Crystal	Symmetry	Method	Result
Ca5B3O9F	Cm	r2SCAN	cell volume V (36 atoms) 452.3 Å³; volume per atom 12.56 Å³
GdPtSi	I41md	r2SCAN	unit-cell volume 244.8 Å³; number of formula units Z 4
Ti3Ni2Cu3	P-62m	r2SCAN	cell volume V (8 atoms) 107.6 Å³; volume per atom 13.45 Å³
La6C2N	C2/m	PET-OMAD-S (machine-learned potential)	cell volume (Z = 2) 460.2 Å³